Simulation summary

formula, symmetry, case, functional, remark, result
Bi2 I1 O4 Y1, P4/mmm, -, hybrid DFT (HSE06), -, calculated electronic band gap 2.17 eV
"hexagonal Co(0001)/cubic AlP(111)B, fit 2", -, -, r2SCAN+rVV10, this method failed a lab check: work of separation, interfacial work of separation 3.01 J/m^2
Ag4 Br5 Na1, I4/mmm, -, DSH+SOC, -, calculated electronic band gap 3.27 eV
marcasite-type RuSb2, Pnnm, "(001) surface, ending in half a plane of RuSb2 over RuSb2, from the bulk band edges", hybrid DFT (HSE06), -, surface ionisation energy 4.51 eV
ordered GeSb2S1.5Te2.5, Cm, "neutral tellurium-site vacancy (site 4 of 5), vs. pure elements, 42 atoms/cell", PET-MAD-S 1.6 (machine-learned potential), doubtful: it includes the strain energy of another functional's geometry, formation enthalpy 1.13 eV
Co1 Fe1 Nd2 O6, P4/mmm, -, PET-OMat-S (machine-learned potential), -, B0 151 GPa
Au3 Sn2 Zn2, C2/m, -, DFT (r2SCAN), -, Fermi-level density of states g(EF) in the presence of SOC 0.32 per eV per atom
Pd3Au2In8, Cmmm, -, DFT (r2SCAN), -, average atomic basin volume of palladium from Bader analysis 20.3 Å3; average atomic basin volume of gold from Bader analysis 25.4 Å3; average atomic basin volume of indium from Bader analysis 20.6 Å3
Cs2 Cu1 Nb1 Se4, Fddd, -, r2SCAN+rVV10, -, splitting of the top two valence bands 0.00 eV
Zr2Co, Pnma, -, DFT (r2SCAN), -, Zr 4d partial density of states at the Fermi level per eV per Zr atom 0.68; Co 3d partial density of states at the Fermi level per eV per Co atom 0.53
Hf2 Y1, R-3m, -, HISS+SOC, -, volume per atom 25.8 Å3/atom
perovskite barium stannate, -, -, "strained cells' levels (r2SCAN, without spin-orbit coupling)", -, hole deformation potential Ξh 2.4 eV